Computed values

- amorphous Si25Al4.3Ta4O66.6: hybrid DFT (HSE06) (remark: a learned potential made the glass) theoretical band gap Eg including band-tail states 4.959 eV